HfO2 (001) [P4_2/nmc] (distorted by relaxation)/TaN (100) [Fm-3m] junction
functional: r²SCAN+rVV10
remark: an idealized interface; this method failed its lab check
inverse interface capacitance 1/Ci (ions relaxed): 0.4 m²/F
extra SiO₂-equivalent thickness with electronic and lattice screening: 0.1 Å

ZrO2 (001) [P4_2/nmc]/Mo (100) [Im-3m] junction
functional: r²SCAN+rVV10
remark: an idealized interface; this method failed its lab check
inverse interface capacitance 1/Ci (ions relaxed): -0.3 m²/F
extra SiO₂-equivalent thickness with electronic and lattice screening: -0.1 Å